Computed values

formula	symmetry	case	theory	result
FeIr4Al3	P4/mmm	-	MACE-MPA-0 (machine-learned potential)	E_f -0.71 eV atom⁻¹
CdInGaSnP4	P222	temperature: 300	Boltzmann equation in r²SCAN+rVV10	isotropically averaged lattice contribution to the thermal conductivity at 300 K (vdW-corrected r2SCAN) 26.0 W/(m K); minimum over directions of the lattice thermal conductivity κ_l at 300 K from r2SCAN Boltzmann transport 24.88 W/(m K); ratio of κ_L in the most conductive direction to that in the least conductive at 300 K (Boltzmann transport, r²SCAN) 1.07; average relative linewidth ⟨Γ/ω⟩ at 300 K from the r2SCAN phonon Boltzmann equation 0.32 %; off-diagonal share of the lattice thermal conductivity at 300 K from r2SCAN Boltzmann transport 0.15 %
Zr2MnGa2	P4/mbm, tetragonal	-	r²SCAN	average Zr Bader charge 1.34 e; average Mn Bader charge 0.01 e; average Ga Bader charge -1.35 e
Ti5W3	Cmmm	-	HSE06	computed electronic band gap 0.00 eV